First-principles data

[PBEsol] CrB-type CaSi (Cmcm): volume of the conventional unit cell = 184.2 Å³, number of atoms in the cell = 8, volume per atom = 23.02 Å³